Computed values

crystal; symmetry; system; method; remark; result
CuV3; Cmmm, #65; -; RPA@r2SCAN; -; formation energy per atom 0.03 eV atom⁻¹
V2AlC/Ga2AsSb (001) stack; -; -; DFT (r2SCAN); -; interfacial energy σ 0.64 J/m²
Mo2STe3; P-3m1; -3% biaxial strain in the (0001) plane, other dimensions held; BEEF-vdW; -; lowest optical phonon frequency at Γ (imaginary shown as negative) 14.31 cm-1
CaMg2Zn; P4/nmm; -; DFT (r2SCAN); -; "unscreened Drude plasma energy 5.31 eV; smallest eigenvalue of the unscreened plasma frequency tensor 4.08 eV; energy of the lowest plasmon mode 10.65 eV; localized surface plasmon resonance quality factor −ε1/ε2 at 633 nm 1.6; percentage of solar radiation absorbed by an opaque slab 21 %; daylight transmittance of a 10 nm film 33 %"
C14H10CdO6; P2/c, #13; -; r2SCAN+rVV10 shifted to the HSE06 gap; -; "photon energy hν at the 1 per micron onset of direct absorption 4.08 eV; calculated optical absorption onset relative to Eg 0.13 eV; photon energy hν at the 10 per micron onset of direct absorption 4.12 eV; linear absorption coefficient (direct transitions, 589 nm) 0.00 per μm; ideal solar cell efficiency for a 0.5 μm thick absorber with direct absorption only 0.0 %"
FeHfNb2; Cmcm, #63; -; DFT (r2SCAN); -; "relative change in magnetic moment per unit volumetric strain, (dM/M)/(dV/V) 5.45; bulk modulus 153 GPa"
Ba3Rh4Sn4; I-43m; -; DFT (r2SCAN); -; bulk modulus B0 76 GPa
InMn8V3; P3m1, #156; -; DFT (r2SCAN); -; "V 3d orbital occupancy per atom 3.9; occupied V 3d band center relative to the Fermi level -1.48 eV; Mn 3d orbital occupancy per atom 5.7; occupied Mn 3d band center relative to the Fermi level -2.98 eV; In 5s orbital occupancy per atom 1.3; occupied In 5s band center relative to the Fermi level -6.64 eV"
CdOSeSr; P63mc, #186; -; DFT (r2SCAN); -; "E_hull 3 meV atom⁻¹; cohesive energy (E_coh) 3.93 eV atom⁻¹; D_calc 5.30 g/cm³"
O12PbPu3Tl2; P-1, #2; -; r2SCAN+U; -; atomic volume 16.9 Å³ per atom
Pt(001) on PbWO4(101) (scheelite structure); -; -; r2SCAN+rVV10; this method failed a lab check: a work of adhesion's change between two substrates; "work of separation 0.86 J/m²; Wad (capped at 2γ_metal) 0.86 J/m²; contact angle 131 deg"
AuCdGaTe3; Cm; -; DFT (PBEsol); -; bulk modulus B0 49 GPa